{"compound": "Hf3TiO8", "space_group": "P-1", "system": "Nb on Ti's site", "method": "r2SCAN with HSE06 band edges", "remark": "further charges may be stable", "no-phonon line energy for hole trapping by the defect in charge state 0 [eV]": 3.66}
{"compound": "monoclinic TiSi2O6", "space_group": "C2/c, monoclinic", "system": "nitrogen substitutional on oxygen, 8f (0.12, 0.07, 0.63)", "method": "r2SCAN with HSE06 band edges", "remark": "further charges may be stable", "zero-phonon energy for electron capture at a centre of charge 0 [eV]": 2.80}
{"compound": "SrNb2O4", "space_group": "Pbcm", "system": "O vacancy, site 4d at 0.49 0.65 0.25", "method": "r2SCAN with HSE06 band edges", "no-phonon line energy for hole trapping by the defect in charge state -1 [eV]": 1.37, "reorganisation energy λ for hole capture by a centre of charge -1 [eV]": 0.28, "⟨ħω⟩ (h⁺ capture, initial q = -1) [meV]": 47, "lower bound on the Huang–Rhys factor S for hole capture in charge state -1": 5.9, "classical energy barrier for hole capture by multiphonon emission at charge -1 [eV]": 1.08, "PL peak position for radiative hole capture by the -1 charge state [eV]": 1.09}